DFT results

## Ni4Bi2S [Cmcm]
r²SCAN+rVV10 results
E_form: -0.1 eV per atom

## CaBPO5 [P3121]
r²SCAN results
E_form: -2.9 eV per atom

## orthorhombic CuP4Se4I [Cmce, #64]
r²SCAN+rVV10 results
E_form: -0.2 eV per atom

## monoclinic Sn2GeSiO8 [P2/m, #10]
r²SCAN results
E_form: -2.0 eV per atom

## rhombohedral MnPdTe2 [R3m, #160], isolated sheet, 1 layer thick
HSE06 results
remark: doubtful: it includes the strain energy of another functional's geometry
E_form: -0.4 eV per atom

## orthorhombic Sb2Ga3BP6 [Pmm2, #25]
r²SCAN results
E_form: 0.0 eV per atom

## orthorhombic Y3Zn2Al9 [Immm, #71]
r²SCAN results
E_form: -0.4 eV per atom

## trigonal LaGaV2O8 [P-3m1, #164]
r²SCAN results
E_form: -2.8 eV per atom

## monoclinic ThHfNb2C4 [P2/m, #10]
r²SCAN results
E_form: -0.5 eV per atom

## monoclinic Na2Ni2NpTe4 [C2/m, #12]
r²SCAN+rVV10 results
E_form: -0.7 eV per atom

## cubic Li4V4Os4SnPb3 [P-43m, #215]
SOGGA results
E_form: 0.1 eV per atom

## jarosite-type KFe3(SeO4)2(OH)6
r²SCAN+U results
E_form: -1.3 eV per atom

## orthorhombic LiZnAsO4 [Imma, #74]
r²SCAN results
E_form: -1.6 eV per atom

## orthorhombic RbKMgSnS4 [I222, #23]
r²SCAN results
E_form: -1.2 eV per atom

## cubic CaSe2 [Pa-3, #205]
r²SCAN+rVV10 results
E_form: -1.5 eV per atom

## trigonal AgSb3Te2 [P-3m1, #164]
r²SCAN+rVV10 results
E_form: 0.0 eV per atom